First-principles data

strontium cobalt tungstate (C2/m) by r2SCAN+U => mean-field critical temperature 34 K, Weiss temperature θ<sub>W</sub> -35 K, energy width of the spin-wave spectrum 5.9 meV, maximum magnon velocity 6.9 km/s, lowest magnon propagation speed 0.50 km/s
Ca<sub>3</sub>VCl<sub>8</sub> (R-3m) by r2SCAN+U+rVV10 => mean-field critical temperature 0.78 K, Weiss temperature θ<sub>W</sub> -2.3 K, energy width of the spin-wave spectrum 0.27 meV, maximum magnon velocity 0.22 km/s
AuCrGeSe<sub>3</sub> (Cmcm) by r2SCAN meta-GGA => mean-field critical temperature 143 K, energy width of the spin-wave spectrum 48 meV
CuMgP<sub>2</sub>O<sub>7</sub> (P-1) by r2SCAN+U => mean-field critical temperature 21 K, Weiss temperature θ<sub>W</sub> -22 K
Li2Ag3OsO6 (C2/m) by r2SCAN meta-GGA => mean-field critical temperature 103 K, Weiss temperature θ<sub>W</sub> -59 K, energy width of the spin-wave spectrum 85 meV, maximum magnon velocity 58 km/s, lowest magnon propagation speed 6.8 km/s
Ca<sub>3</sub>CoIn<sub>3</sub>Sn<sub>2</sub> (P-62m) by r2SCAN meta-GGA (remark: With all its spins parallel, the crystal lies 80 meV per spin above this order in r2SCAN, which is far less than in the model. So its spins don't follow the model, and none of these values can be relied on) => mean-field critical temperature 610 K, Weiss temperature θ<sub>W</sub> -666 K
PdSbO<sub>4</sub> (Cmmm) by r2SCAN meta-GGA => mean-field critical temperature 258 K, Weiss temperature θ<sub>W</sub> 156 K, energy width of the spin-wave spectrum 317 meV, maximum magnon velocity 43 km/s
LiBa<sub>5</sub>Nb<sub>4</sub>O<sub>15</sub> (R-3m) by r2SCAN meta-GGA => mean-field critical temperature 328 K, Weiss temperature θ<sub>W</sub> 328 K
Na<sub>3</sub>Li<sub>2</sub>Co<sub>3</sub>N<sub>3</sub> (P-62m) by r2SCAN meta-GGA => mean-field critical temperature 1350 K, Weiss temperature θ<sub>W</sub> -711 K, energy width of the spin-wave spectrum 524 meV, maximum magnon velocity 220 km/s, lowest magnon propagation speed 49 km/s
Ba<sub>7</sub>Ru<sub>4</sub>O<sub>15</sub>Br<sub>2</sub> (R-3m) by r2SCAN meta-GGA => mean-field critical temperature 504 K
Ca<sub>2</sub>CrN<sub>2</sub> (C2/m) by r2SCAN meta-GGA => mean-field critical temperature 403 K, energy width of the spin-wave spectrum 161 meV, maximum magnon velocity 45 km/s
Ti<sub>4</sub>AuC<sub>2</sub>S (P-6m2) by r2SCAN meta-GGA => mean-field critical temperature 16 K, Weiss temperature θ<sub>W</sub> 16 K